Simulation summary

When AgBiTi₂O₆ (#146) is calculated with hybrid DFT (HSE06), the unit-cell volume (hexagonal axes, 30 atoms) is 358.2 Å³. We ran DFT (r2SCAN) on CuInSiTe4 (I-4) and found that its conventional cell volume is 443.2 Å³ and its number of formula units Z is 2. When CaSbO₃ (#221) is calculated with DFT (LDA), the cell volume (Z = 1) is 70.44 Å³ and the volume per atom is 14.09 Å³. We ran mBEEF on YSc₂InC (#123) and found that its unit-cell volume (5 atoms) is 103.0 Å³. When NbRuB (P-62m) is calculated with PET-OMat-S (machine-learned potential), the unit cell volume (Z = 3) is 112.0 Å³ and the volume per atom is 12.44 Å³. When MgCo₂In (#225) is calculated with DFT (LDA), the conventional cell volume is 213.1 Å³ and the number of atoms in the cell is 16. When MgTlInZnF6 (F-43m) is calculated with MS2, the volume of the conventional unit cell (40 atoms) is 549.8 Å³. We ran r²SCAN+rVV10 on Li₉Br₇Cl₂ (#225) and found that its unit cell volume (216 atoms) is 4175 Å³. When Cs2KCoH6 (Fm-3m) is calculated with hybrid DFT (HSE06), the volume of the unit cell (Z = 4) is 655.5 Å³. We ran DFT (PBEsol) on LaInOSe₂ (#129) and found that its unit cell volume (10 atoms) is 223.6 Å³. When NaAlTe2 (P-3m1) is calculated with PET-OMat-S (machine-learned potential), the volume of the conventional unit cell (4 atoms) is 110.5 Å³ and the volume per atom is 27.64 Å³. We ran DFT (PBEsol) on Hg₂ZnS₃ (#36) and found that its unit-cell volume is 553.3 Å³, its number of formula units Z is 4 and its volume per atom is 23.05 Å³.